Simulation summary

PBEsol run on D022-ordered CrNi3 finished: unit cell volume (8 atoms) = 84.41 Å³
HSE06 run on In3 Y1 [P63/mmc] finished: unit cell volume = 198.4 Å³, number of atoms in the cell = 8
r2SCAN run on C1 In2 Tb6 [Fm-3m] finished: unit cell volume (Z = 4) = 945.4 Å³, volume per atom = 26.26 Å³
LDA run on Nb1 Si6 V1 W1 [Fmm2] finished: unit cell volume (36 atoms) = 481.0 Å³
PET-MAD-S 1.6 (machine-learned potential) run on Pd1 S1 Se1 [Pca21] (remark: doubtful: it relaxed to a cell whose proportions differ from the given one's by over 8%) finished: volume of the conventional unit cell = 258.7 Å³, number of atoms in the cell = 12, volume per atom = 21.56 Å³
r2SCAN run on Ag2 Al1 Au1 [P4/mmm] finished: volume of the conventional unit cell = 67.12 Å³, number of atoms in the cell = 4, volume per atom = 16.78 Å³
r2SCAN run on Fe1 Hf4 Rh3 [P4/mmm] finished: volume of the unit cell (8 atoms) = 135.4 Å³, volume per atom = 16.92 Å³
PBE run on B4 Mn3 O12 [R32] finished: volume of the unit cell (hexagonal axes, 57 atoms) = 562.6 Å³, volume per atom = 9.870 Å³
r2SCAN run on Au2 O6 Ru1 Sc1 [P2/m] finished: volume of the unit cell (10 atoms) = 128.7 Å³
WC run on Na2 Nb1 O6 Ta1 [R-3] finished: volume of the unit cell (hexagonal axes) = 357.9 Å³, number of formula units Z = 3, volume per atom = 11.93 Å³
LDA run on fluorite-type NiSi2 finished: cell volume = 153.6 Å³, number of formula units Z = 4
MS1 run on Ti2Ni4SnGa [P4/mmm] finished: unit cell volume (Z = 1) = 106.8 Å³